| compound | space group | case | theory | remark | result | experimental value |
|---|---|---|---|---|---|---|
| hexagonal Mo<sub>3</sub>Sr<sub>2</sub>O<sub>8</sub> | P6<sub>3</sub>mc | - | r2SCAN+U with the gap of HSE06 | - | shortest wavelength with anomalous dispersion in a waveguide 820 nm | - |
| rhombohedral BiLuO<sub>3</sub> | R-3 | at 8 GPa | DFT (PBEsol) | - | min. optical phonon freq. at Γ (imag. as negative) 116.0 cm^-1; direction-averaged optical dielectric constant 5.921; isotropically averaged refractive index n(λ → ∞) 2.433; birefringence n<sub>∥</sub> − n<sub>⊥</sub> relative to the optic axis -0.004 | - |
| monoclinic GaPbAg<sub>2</sub>F<sub>8</sub> | P2/m | - | r2SCAN meta-GGA | - | mean atomic volume 14.4 Å³/atom | - |
| monoclinic CrBiCa<sub>2</sub>O<sub>6</sub> | P2<sub>1</sub>/m | at 600 K | r2SCAN+U | - | cubic anharmonic force as a percentage of the harmonic force at classical thermal displacements 23; four-phonon share of heat-carrying phonon scattering in per cent 19; percent of lattice heat conduction due to interband phonon tunneling 34 | - |
| LiH2PO3 | Pna21 | - | r2SCAN meta-GGA | signs depend on the cell's orientation | nonlinear optical coefficient d<sub>33</sub> 0.46 pm/V; nonlinear optical coefficient d<sub>31</sub> -0.24 pm/V; nonlinear optical coefficient d<sub>32</sub> 0.10 pm/V | - |
| monoclinic Ag<sub>2</sub>La<sub>2</sub>Sr<sub>2</sub>SeS<sub>5</sub> | Cm | - | DFT (PBEsol) | - | min. optical phonon freq. at Γ (imag. as negative) 30.93 cm^-1 | - |
| B1 ZnO | - | -0.5% uniaxial strain along [111] | HSEsol | - | theoretical E<sub>g</sub>^dir 3.839 eV | unstrained ZnO (P63mc): band gap = 3.2 eV (300 K) |
| orthorhombic Pu<sub>2</sub>MnCuO<sub>8</sub> | Cmmm | - | r2SCAN+U | - | number of electrons in occupied 5f states per Pu atom 4.7; mean energy of the filled plutonium 5f states measured from the valence band edge -1.98 eV; number of electrons in occupied 2p states per O atom 4.7; mean energy of the filled oxygen 2p states measured from the valence band edge -3.12 eV | - |